Computed values

[DFT (r2SCAN)] Ti2O(PO4)2 (space group C2/m), at 300 K: cubic forces at classical thermal displacements percent of harmonic = 13, four phonon percent of heat carrying phonons scattering = 16, tunnelling percent of conductivity = 13
[DFT (r2SCAN)] monoclinic LaYO2Se (space group No. 11), at 600 K: cubic forces at classical thermal displacements percent of harmonic = 19, four phonon percent of heat carrying phonons scattering = 14, tunnelling percent of conductivity = 10